crystal, space group, case, functional, remark, result
C22H12N2O2S, P-1, -, r2SCAN+rVV10, -, C–H nearest-neighbor distance 1.08 angstrom; C–N nearest-neighbor distance 1.30 angstrom; C–C nearest-neighbor distance 1.37 angstrom; O–S nearest-neighbor distance 1.44 angstrom
C3 Mo2 Ti1 V3, #156, -, MACE-MPA-0 (machine-learned potential), -, formation energy from the elements -0.4 eV/atom
LiRuCl6, C2/m, -, HSE06, -, calculated smallest valence-to-conduction band separation at the same k-point 1.59 eV
Al1 Ca5 K1 Mg5 O36 Si12, #5, -, r2SCAN, -, shear modulus 77 GPa; modulus of elasticity 191 GPa
UH12C8O6, #2, holes, HSE06 + spin-orbit coupling, -, "S (600 K, doping 1e+18 cm⁻³) 746 μV K⁻¹; S (600 K, doping 1e+19 cm⁻³) 547 μV K⁻¹; S (600 K, doping 1e+20 cm⁻³) 349 μV K⁻¹; S (600 K, doping 1e+21 cm⁻³) 151 μV K⁻¹"
Ca1 Ga4 Sc3, #123, -, r2SCAN, -, main component Vzz of the EFG tensor at Ca -0.09 ×10²¹ V/m²; EFG asymmetry parameter η at the Ca site 0.00; magnitude of the Ca quadrupole coupling constant 0.092 MHz; max. NQR freq. (Ca) 0.020 MHz; main component Vzz of the EFG tensor at Ga -0.42 ×10²¹ V/m²; EFG asymmetry parameter η at the Ga site 0.42
O4 Sc1 Y1, #8, -, r2SCAN, -, ratio of bulk modulus to shear modulus 2.30; longitudinal sound velocity 7.62 km s⁻¹; transverse sound velocity 4.00 km s⁻¹; mean sound speed 4.47 km s⁻¹; θ_Debye 586 K; theoretical minimum κL 1.7 W/(m K)
Ag1 Ge1 Se3 Tl1, #11, -, r2SCAN+rVV10, -, n(Tl 6s) per atom summed over filled states 1.9; centroid of the occupied Tl 6s PDOS (E_VBM = 0) -4.70 eV; n(Tl 6p) per atom summed over filled states 1.0; n(Ag 4d) per atom summed over filled states 9.8; centroid of the occupied Ag 4d PDOS (E_VBM = 0) -3.77 eV; n(Ge 4s) per atom summed over filled states 1.3
glassy AsTeSe (atomic ratio As:Te:Se = 30:56:14), -, -, r2SCAN+rVV10, a learned potential made the glass, mass per unit volume 5.319 g/cm3; modulus of elasticity 18.423 GPa; average number of nearest neighbors per atom 2.400; average distance between bonded atoms 2.651 angstrom; formation energy per atom (E_form) 0.087 eV/atom
Au2 Ga2 Ni3, #12, cell parameters taken from Pd3Au2Ga2, PBEsol+DMFT, -, largest lasting magnetic moment of any d shell in the paramagnetic regime 0.135 μ_B; maximum equal-time d-shell moment 1.009 μ_B; quasiparticle mass renormalisation 1.434
Cd1 Cs1 Na1 S2, #119, -, PBEsol, -, formation energy from the elements -1.0 eV/atom
Au1 Cu1 Sr2, #38, -, r2SCAN, -, DOS within ~0.2 eV of EF 0.539 states/eV per atom; average Fermi velocity 5.198 10⁵ m/s; direction-averaged Drude plasma frequency 4.149 eV; orientationally averaged ρλ figure of merit 17.65 10⁻¹⁶ Ω m²
(201)-oriented Al1 As3 Sr3 surface, #64, "terminated by Sr over As, Sr, As, Al, Sr, As and Sr", r2SCAN+rVV10, -, specific surface energy 0.8 J/m²
Ho2 O14 S2 Te2 Zn1, #2, -, r2SCAN, -, main component Vzz of the EFG tensor at Zn -4.91 ×10²¹ V/m²; EFG asymmetry parameter η at the Zn site 0.68; magnitude of the Zn quadrupole coupling constant 14.5 MHz; max. NQR freq. (Zn) 4.04 MHz; main component Vzz of the EFG tensor at Te -49.4 ×10²¹ V/m²; EFG asymmetry parameter η at the Te site 0.14
(100)-oriented Ag1 Ba1 Cu1 Sb2 surface, #129, terminated by Ag1 Ba1 Cu1 Sb2 over Ag1 Ba1 Cu1 Sb2, r2SCAN+rVV10, -, vacuum work function 4.0 eV
Au6 Sn1 Y1, #12, -, r2SCAN, -, bulk elastic modulus 109 GPa